DFT results

r2SCAN predicts that Sc3Pt4In in R-3m has an elastic constant (C11) of 214 GPa, an elastic constant (C12) of 133 GPa, an elastic constant (C13) of 105 GPa, an elastic constant (C33) of 206 GPa, an elastic constant (C44) of 27.4 GPa and an elastic constant (C14) of -14.5 GPa. r2SCAN+U gives Ca3Co2O6 in C2/c an elastic constant (C11) of 209 GPa, an elastic constant (C12) of 73.9 GPa, an elastic constant (C13) of 90.2 GPa, an elastic constant (C22) of 216 GPa, an elastic constant (C23) of 53.9 GPa and an elastic constant (C33) of 266 GPa. r2SCAN gives RePbO4Cl in Pmn21, #31 an elastic constant (C44) of 19.2 GPa, an elastic constant (C55) of 14.3 GPa and an elastic constant (C66) of 9.6 GPa. r2SCAN gives Mo2V6Nb in C2/m, #12 an elastic constant (C46) of 0.3 GPa. r2SCAN gives Au3O4 in P21/c an elastic constant (C46) of 0.8 GPa. r2SCAN gives CdZnSi2P4 in I-4 an elastic constant (C16) of 0.1 GPa. r2SCAN gives Mg5Sc6Sb in Cmmm, #65 an elastic constant (C44) of 56.6 GPa, an elastic constant (C55) of 57.5 GPa and an elastic constant (C66) of 5.9 GPa. r2SCAN+rVV10 gives Mo6BaTe3S3 in P-6, #174 an elastic constant (C11) of 59.0 GPa, an elastic constant (C12) of 22.7 GPa, an elastic constant (C13) of 20.7 GPa, an elastic constant (C33) of 242 GPa and an elastic constant (C44) of 27.0 GPa.